First-principles data

- Zr2Bi in I4/mmm: DFT-PBEsol conventional cell volume (12 atoms) 277.1 Å³
- IrCo<sub>2</sub>Ni in P3m1: MACE-MPA-0 (machine-learned potential) conventional cell volume (Z = 2) 96.90 Å³, volume per atom 12.11 Å³
- Rb<sub>2</sub>BaSn<sub>2</sub>Te<sub>4</sub> in C2/m: MS1 conventional cell volume 744.2 Å³, number of atoms in the cell 18
- LaRh<sub>2</sub>PtB in P4/mmm: OFR2 conventional cell volume (Z = 1) 78.23 Å³
- CoAgCu<sub>2</sub> in P2/m: PET-OMat-S (machine-learned potential) conventional cell volume 52.68 Å³, number of formula units Z 1, volume per atom 13.17 Å³
- CdHg<sub>2</sub>ZnS<sub>4</sub> in I-42m: mBEEF conventional cell volume 391.4 Å³, number of formula units Z 2, volume per atom 24.47 Å³
- TaMoSi in Fmmm: HISS conventional cell volume 358.9 Å³, number of atoms in the cell 24, volume per atom 14.95 Å³
- WPt<sub>3</sub> in Pm-3m: OFR2 conventional cell volume (4 atoms) 60.67 Å³, volume per atom 15.17 Å³
- YSnBi in Cmcm: r²SCAN+rVV10 conventional cell volume 334.0 Å³, number of atoms in the cell 12
- ZnHg<sub>4</sub>Se<sub>2</sub>Te<sub>3</sub> in I-4m2: Stillinger-Weber (force field) conventional cell volume (20 atoms) 606.4 Å³
- TiWC<sub>2</sub> in R-3m: DFT-PBEsol conventional cell volume (hexagonal axes, 12 atoms) 120.3 Å³
- CdPbGePAs in P1: DFT (LDA) conventional cell volume 117.5 Å³, number of atoms in the cell 5